Crystal & Space group & Theory & Result \\
\hline
calcium platinum arsenide CaPt$_{3}$As & I4mm, No. 107 & r²SCAN & average Bader volume of Ca 12.8 Å^3; average Bader volume of Pt 21.0 Å^3; average Bader volume of As 16.1 Å^3 \\
In$_{4}$AsS$_{3}$ & I4/mmm, No. 139 & r²SCAN & average Bader volume of In 19.1 Å^3; average Bader volume of As 26.4 Å^3; average Bader volume of S 25.2 Å^3 \\
cesium americium niobium oxide Cs$_{2}$AmNb$_{2}$O$_{7}$ & Cmcm, No. 63 & r²SCAN & average Bader volume of Cs 31.8 Å^3; average Bader volume of Am 18.4 Å^3; average Bader volume of Nb 9.2 Å^3; average Bader volume of O 13.4 Å^3 \\
Li-Mg-Cd compound LiMgCd$_{6}$ & P$\bar{6}$m2, No. 187 & r²SCAN & average Bader volume of Li 3.9 Å^3; average Bader volume of Mg 6.9 Å^3; average Bader volume of Cd 25.3 Å^3 \\
V-W-Al compound VW$_{2}$Al & Ama2, No. 40 & r²SCAN & average Bader volume of V 10.8 Å^3; average Bader volume of W 20.3 Å^3; average Bader volume of Al 7.6 Å^3 \\
calcium platinum phosphide CaPt$_{3}$P & P4mm, No. 99 & r²SCAN & average Bader volume of Ca 12.4 Å^3; average Bader volume of Pt 20.5 Å^3; average Bader volume of P 13.4 Å^3 \\
V-Ga compound VGa & P4/mmm, No. 123 & r²SCAN & average Bader volume of V 12.0 Å^3; average Bader volume of Ga 16.7 Å^3 \\
calcium cobalt nitride Ca$_{3}$Co$_{3}$N$_{5}$ & P$\bar{1}$, No. 2 & r²SCAN & average Bader volume of Ca 12.5 Å^3; average Bader volume of Co 10.0 Å^3; average Bader volume of N 14.7 Å^3 \\
K$_{5}$VO$_{4}$F$_{2}$ & Amm2, No. 38 & r²SCAN & average Bader volume of K 19.9 Å^3; average Bader volume of V 7.8 Å^3; average Bader volume of O 19.0 Å^3; average Bader volume of F 18.1 Å^3 \\
C$_{15}$H$_{10}$ClFO$_{2}$S & P$\bar{1}$, No. 2 & r²SCAN+rVV10 & average Bader volume of C 10.0 Å^3; average Bader volume of H 6.2 Å^3; average Bader volume of O 16.2 Å^3; average Bader volume of S 15.5 Å^3; average Bader volume of Cl 29.2 Å^3; average Bader volume of F 16.9 Å^3 \\
Sr2V2O7 & Cmc21 & r²SCAN & average Bader volume of Sr 15.9 Å^3; average Bader volume of V 6.7 Å^3; average Bader volume of O 13.4 Å^3 \\
CaRh4Bi12 & Im-3 & r²SCAN+rVV10 & average Bader volume of Ca 16.8 Å^3; average Bader volume of Rh 20.4 Å^3; average Bader volume of Bi 30.1 Å^3 \\